Computed values

With r²SCAN+U+rVV10, we obtain for TlMo$_{2}$O$_{2}$Cl$_{7}$ (space group P$\bar{1}$, triclinic) a volume of the unit cell (Z = 2) of 566.9 Å³ and a volume per atom of 23.62 Å³. With r2SCAN, we obtain for Nb$_{10}$AgAu (space group C2/m, monoclinic) a volume of the unit cell (24 atoms) of 426.2 Å³. Calculations on AgBiSeBr$_{2}$ (space group Pnma, orthorhombic) with HSE06+D3 yield a volume of the unit cell of 521.8 Å³ and a number of atoms in the cell of 20. With HSE06, we obtain for LiCaCl$_{3}$ (space group R3c, rhombohedral) a volume of the unit cell (hexagonal axes) of 710.9 Å³ and a number of atoms in the cell of 30. With PET-OMat-S (machine-learned potential), we obtain for PtPdSi (space group P4$_{2}$/mmc, tetragonal) a volume of the unit cell (Z = 2) of 94.07 Å³. With PBEsol, we obtain for SiSn (space group P6$_{3}$mc, hexagonal) a volume of the unit cell of 107.7 Å³ and a number of formula units Z of 2. Calculations on In$_{2}$GeTe (space group I$\bar{4}$2d, tetragonal) with vdW-DF-cx yield a volume of the unit cell of 533.2 Å³ and a number of formula units Z of 4. Calculations on RbCuFCl$_{2}$ (space group I4/mcm, tetragonal) with r²SCAN+D4 yield a volume of the unit cell of 422.9 Å³ and a number of atoms in the cell of 20. Calculations on CaZnO$_{2}$ (space group P3m1, trigonal) with PBEsol yield a volume of the unit cell (Z = 1) of 57.94 Å³. Calculations on V$_{10}$Ge$_{3}$Si$_{3}$ (space group Fmm2, orthorhombic) with PBEsol yield a volume of the unit cell (64 atoms) of 835.8 Å³. With PBEsol, we obtain for MgAg$_{5}$Ga$_{6}$ (space group C2/m, monoclinic) a volume of the unit cell of 404.5 Å³ and a number of formula units Z of 2. With r2SCAN, we obtain for YPt2Au3 (space group Imm2) a volume of the unit cell (12 atoms) of 222.8 Å³ and a volume per atom of 18.57 Å³. Calculations on YTiRh$_{2}$ (space group P4/mmm, tetragonal) with PBEsol yield a volume of the unit cell (Z = 1) of 67.26 Å³. Calculations on In$_{6}$P$_{5}$As (space group P3m1, trigonal) with SevenNet-0 (machine-learned potential) yield a volume of the unit cell (12 atoms) of 321.9 Å³. With r²SCAN+rVV10, we obtain for Cs$_{2}$AuSbCl$_{6}$ (space group Fm$\bar{3}$m, cubic) a volume of the unit cell (Z = 4) of 1194 Å³. Calculations on Mn$_{2}$GeS$_{4}$ (space group I$\bar{4}$, tetragonal) with r2SCAN yield a volume of the unit cell of 306.3 Å³, a number of atoms in the cell of 14 and a volume per atom of 21.88 Å³. Calculations on VWIn (space group P3m1, trigonal) with PBEsol yield a volume of the unit cell (3 atoms) of 48.34 Å³. With AM05, we obtain for cubic ZrC a volume of the unit cell of 101.6 Å³ and a number of atoms in the cell of 8. With RPBE, we obtain for CoPtSn$_{4}$ (space group P4/mmm, tetragonal) a volume of the unit cell of 133.1 Å³ and a number of formula units Z of 1. Calculations on D022 NbAl3 (space group I4/mmm) with SevenNet-0 (machine-learned potential) yield a volume of the unit cell of 128.5 Å³ and a number of formula units Z of 2. With PBEsol, we obtain for Ge$_{3}$C$_{2}$Si (space group P6$_{3}$/mmc, hexagonal) a volume of the unit cell of 152.3 Å³ and a number of atoms in the cell of 12. Calculations on FrSeO$_{2}$Cl (space group P2$_{1}$/m, monoclinic) with r²SCAN+rVV10 yield a volume of the unit cell of 263.9 Å³ and a number of atoms in the cell of 10. With LDA, we obtain for Li2CN2 (space group I4/mmm) a volume of the unit cell (10 atoms) of 109.9 Å³. With r²SCAN+rVV10, we obtain for NiAs-type MgPo (space group P6$_{3}$/mmc, hexagonal) a volume of the unit cell of 113.4 Å³ and a number of formula units Z of 2. With r2SCAN, we obtain for TiNb$_{3}$ (space group Fm$\bar{3}$m, cubic) a volume of the unit cell (Z = 4) of 283.4 Å³. Calculations on Cd$_{3}$MgSe$_{4}$ (space group R3m, rhombohedral) with HSE06 yield a volume of the unit cell (hexagonal axes, 24 atoms) of 680.0 Å³ and a volume per atom of 28.33 Å³. Calculations on K$_{3}$CmO$_{3}$ (space group Imma, orthorhombic) with r2SCAN yield a volume of the unit cell (28 atoms) of 583.5 Å³. With PBEsol, we obtain for beta-Ti$_{3}$Au a volume of the unit cell of 128.2 Å³ and a number of atoms in the cell of 8. Calculations on LiBGeS4 (space group I-4) with PBEsol yield a volume of the unit cell of 261.8 Å³ and a number of formula units Z of 2. With r²SCAN+rVV10, we obtain for Ca$_{3}$ZnTe$_{4}$ (space group P$\bar{4}$3m, cubic) a volume of the unit cell of 315.0 Å³ and a number of atoms in the cell of 8. Calculations on OsTeSe (space group Pmn2$_{1}$, orthorhombic) with PET-OMat-S (machine-learned potential) yield a volume of the unit cell (Z = 2) of 128.1 Å³. Calculations on CaPt5 (space group P6/mmm) with MACE-MPA-0 (machine-learned potential) yield a volume of the unit cell of 111.9 Å³ and a number of atoms in the cell of 6.